Simulation summary

Within r2SCAN, Pd₈In₂Se in P4/mmm is found to have an average QTAIM charge of Pd of -0.19 e, an average QTAIM charge of In of 0.86 e and an average QTAIM charge of Se of -0.17 e. Within r2SCAN, Cd₃Zn₃S₂Se₄ in P3m1 is found to have a frequency of the lowest Γ-point optical mode (negative values denote imaginary frequencies) of 24.53 cm^-1. La₂Ru₂Al₃ in C2/m was studied in r2SCAN, where its single-crystal elastic constant C46 equals -8.8 GPa. Within r2SCAN, HfTaCAs in P-3m1 is found to have a lightness (L*) of 75, an a* (CIELAB colour) of 2, a colour coordinate b* of 8 and a chroma C* of 8. the Y₄PtS₂ (001) surface in Cmcm (half a plane of Y termination above S, Y and S) was studied in r2SCAN, where its work function Φ equals 3.17 eV. Within r2SCAN+rVV10, Ca4Sb2Te in I-42d (at 600 K) is found to have an intragranular κ_lat along the a axis (grain size 100 nm) of 0.81 W m-1 K-1, a phonon thermal conductivity in the b direction inside one 100 nm grain of 0.81 W m-1 K-1 and a lattice thermal conductivity κL of an individual 100 nm crystallite along the c axis of 0.91 W m-1 K-1. HfNb₃ in Fm-3m was studied in MACE-MPA-0 (machine-learned potential), where its frequency of the lowest Γ-point optical mode (negative values denote imaginary frequencies) equals 76.88 cm^-1. the Sc₅Rh (001) surface in C2/m was studied in r2SCAN, where its γ_surf equals 1.24 J m⁻². Within r2SCAN+rVV10, zirconium hafnium niobium yttrium oxide glass (Zr₀.₃₆Hf₀.₂₆Nb₀.₂₃Y₀.₁₅O₂.₀₄) (remark: a learned potential made the glass) is found to have a mass density ρm of 6.45 g/cm^3. BaSr₂Ge₃O₉ in P-1 (at 600 kelvin) was studied in r2SCAN, where its cubic force at classical thermal amplitudes (% of harmonic) equals 23, its percent of heat-carrying phonon scattering due to four-phonon processes equals 18 and its coherence contribution to lattice thermal conductivity in percent equals 45. Electrons in Bi₂Mo₃O₁₂ in P2₁/c was studied in HSE06, where its S (600 K, doping 1e+18 cm⁻³) equals -715 μV/K, its S (600 K, doping 1e+19 cm⁻³) equals -517 μV/K, its S (600 K, doping 1e+20 cm⁻³) equals -320 μV/K and its S (600 K, doping 1e+21 cm⁻³) equals -131 μV/K. Within r2SCAN+rVV10, Rb₂Ce₃S₆ in C2/m is found to have a volume magnetization μ0M of 0.067 T and a spin polarization at EF of 100 %. Within r2SCAN+rVV10, C3H2AgN3O2 in P21/c is found to have a single-crystal elastic constant C44 of 3.9 GPa, a single-crystal elastic constant C55 of 4.2 GPa, a single-crystal elastic constant C66 of 11.9 GPa, a single-crystal elastic constant C15 of 12.1 GPa, a single-crystal elastic constant C25 of 2.6 GPa and a single-crystal elastic constant C35 of -1.5 GPa. YPd₂Zn₃ in P6/mmm was studied in r2SCAN+D3(BJ), where its density of states within about 0.2 eV of the Fermi energy equals 0.511 states/eV per atom. Within r2SCAN, Th₅Pb₄ in P6₃/mcm is found to have a formation energy per atom of -0.50 eV per atom. Arsenic at the tellurium position complexed with chlorine at the tellurium position in CdTe was studied in HSE06 (remark: the host may rearrange around As_Te–Cl_Te(+2); the host may rearrange around As_Te(+1)), where its association energy (isolated defects minus complex) for Fermi energy at the valence band edge equals 0.14 eV.